Simulation summary

hybrid DFT (HSE06) run on ordered Hf0.5Zr0.5O2 (Pc, #7), interstitial Ti (Ti_i) diffusion, ordered ferroelectric, net charge +4 (remark: The lowest form's or the saddle's largest moves, in the smaller cell and then in HSE06, add up to over 0.8 Å, so HSE06's value is less sure) finished: barrier to migration in the [1 0 0] direction = 2.92 eV
r2SCAN+rVV10 and r2SCAN run on antimony(III) sulfide (P21/c, #14) finished: frequency of the strongest IR mode = 231 cm^-1, integrated IR intensity (strongest peak) = 667 km/mol, total infrared absorption intensity = 2012 km/mol, highest infrared-active longitudinal optical mode frequency = 349 cm^-1
r2SCAN + SOC run on CuGa2AsSe2 (I-4m2, #119), n-type carriers (remark: The undoped crystal's own electrons and holes change the coefficient by 10 μV/K or more up to 10¹⁸ per cm³ at 600 K and up to 10¹⁹ at 900 K, and the second set's often at heavier doping and lower temperature too. Those values hang on the gap, and on giving electrons and holes the same relaxation time. r2SCAN usually makes a gap too narrow. HSE06 gives these bands a gap of 0.82 eV) finished: thermopower at 600 K for a doping level of 1e+18 cm⁻³ = -131 uV/K, thermopower at 600 K for a doping level of 1e+19 cm⁻³ = -103 uV/K
r2SCAN with HSE06 band edges run on clinopyroxene CaMgGe2O6, Li on the Ca site (Li_Ca) finished: zero-phonon energy for electron capture at a centre of charge 0 = 3.69 eV, lattice reorganization energy λ (e⁻ capture, initial q = 0) = 1.28 eV, average phonon energy for electron capture in charge state 0 = 61 meV, lower bound on the Huang–Rhys factor S for electron capture in charge state 0 = 20.8, classical barrier for electron capture by multiphonon emission at a center of charge 0 = 1.14 eV, emission peak energy for radiative electron capture in charge state 0 = 2.42 eV
r2SCAN + SOC run on Ag2BiScSe4 (P2/m, #10), holes in the valence band (remark: The undoped crystal's own electrons and holes change the coefficient by 10 μV/K or more up to 10¹⁸ per cm³ at 600 K and up to 10¹⁹ at 900 K, and the second set's often at heavier doping and lower temperature too. Those values hang on the gap, and on giving electrons and holes the same relaxation time. r2SCAN usually makes a gap too narrow. HSE06 gives these bands a gap of 0.70 eV) finished: peak thermoelectric power factor per relaxation time at room temperature = 22 ×10¹⁰ W/(m K² s), peak thermoelectric power factor per relaxation time at 600 K = 51 ×10¹⁰ W/(m K² s), peak thermoelectric power factor per relaxation time at 900 K = 75 ×10¹⁰ W/(m K² s)
DFT (r2SCAN) run on LaMoN3 (P21/m, #11) finished: electron DOS mass m_de = 1.4 m₀, CB effective density of states at room temperature = 4e+19 cm^-3, energy separation between the two lowest conduction bands = 0.56 eV, hole effective mass = 1.4 m₀, hole DOS mass m_dh = 4.2 m₀, effective valence band density of states (300 K) = 2.1e+20 cm^-3
DFT (r2SCAN) run on V12PdGa3 (Pmmm, #47) finished: net magnetic moment μ = 0.00 μB per atom
r2SCAN+rVV10 run on Ba5Sb5As2 (C2/m, #12) finished: number of 4s electrons per arsenic atom in filled states = 1.8, occupied As 4s band center relative to the Fermi level = -10.84 eV, number of 4p electrons per arsenic atom in filled states = 3.8, occupied As 4p band center relative to the Fermi level = -3.14 eV
r2SCAN+D4 run on C22H14N2O2S (C2/c, #15), +1.6% biaxial strain in the (100) plane finished: strain-induced change in total energy = 0.251 meV/atom, average in-plane stress (tensile positive) = 0.234 GPa
r2SCAN+rVV10 run on CaNTe (P21/c, #14) finished: electron DOS mass m_de = 1.5 m₀, CB effective density of states at room temperature = 4.4e+19 cm^-3, energy separation between the two lowest conduction bands = 0.17 eV, hole effective mass = 0.54 m₀, hole DOS mass m_dh = 0.80 m₀, effective valence band density of states (300 K) = 1.8e+19 cm^-3
r2SCAN with HSE06 band edges run on AgMg2InS4 (I-42m, #121), Mg vacancy defect (Vac_Mg) (remark: further charges may be stable) finished: charge-state transition level (2−/−) referenced to the VBM = 1.58 eV, charge-state transition level (2−/−) under the CBM = 1.24 eV
hybrid DFT (HSE06) run on Li2Ca3Br8 (Cmce, #64) finished: calculated VBM–CBM gap = 5.80 eV
DFT (r2SCAN) run on Cu2HgSnS4 (Pmn21, #31) finished: Cu 3d partial density of states at the Fermi level per eV per Cu atom = 0.006, Hg 5d partial density of states at the Fermi level per eV per Hg atom = 0.00, Sn 5s partial density of states at the Fermi level per eV per Sn atom = 0.00, Sn 5p partial density of states at the Fermi level per eV per Sn atom = 0.00, S 3p partial density of states at the Fermi level per eV per S atom = 0.003
OFR2 run on rock salt magnesium sulphide (Fm-3m, #225) finished: stiffness matrix element C33 = 160 GPa, stiffness matrix element C44 = 57.6 GPa, stiffness matrix element C66 = 57.6 GPa
hybrid DFT (HSE06) run on SrLaRh2N2 (P-4m2, #115) (remark: without LO-TO splitting) finished: highest Γ-point phonon frequency = 786 cm^-1
DFT (r2SCAN) run on Y4In2Se7 (P21/m, #11) finished: theoretical density = 5.03 g cm⁻³, energy relative to competing phases = 82 meV/atom, cohesive energy = 4.72 eV/atom
r2SCAN+SOC run on Cu5Si (R32) finished: V/N = 11.5 A^3/atom
DFT (PBEsol) run on Ca3IrC4 (C2/m, #12) finished: V/N = 15.7 A^3/atom
DFT (r2SCAN) run on Ba3PbMgUO9 (211) (P4/nmm, #129) (remark: may be polar) finished: surface energy γ = 1.02 J m⁻²
DFT (r2SCAN) run on YAuSb (P63/mmc, #194) finished: imaginary dielectric function ε_2 (interband only) at 0.5 eV = 12, imaginary dielectric function ε_2 (interband only) at 0.75 eV = 11, imaginary dielectric function ε_2 (interband only) at 1 eV = 22, imaginary dielectric function ε_2 (interband only) at 1.25 eV = 25, imaginary dielectric function ε_2 (interband only) at 1.5 eV = 23, imaginary dielectric function ε_2 (interband only) at 2 eV = 22
B3LYP run on zinc blende mercuric selenide (F-43m, #216) finished: Debye temp. = 154 K; vs experiment: Debye temperature = 151 K
DFT (LDA) run on Ba2CuFeO3S (P4/nmm, #129), -1.2% biaxial strain in the (100) plane finished: net magnetic moment μ = 0.56 μB per atom
DFT (r2SCAN) run on ReOsSi2P (201) (Pbcn, #60) finished: surface energy γ = 2.29 J m⁻²
DFT (r2SCAN) run on TiPd12Au3 (P4/mmm, #123) finished: mean Bader charge on titanium atoms = 1.62 e, mean Bader charge on palladium atoms = -0.09 e, mean Bader charge on gold atoms = -0.17 e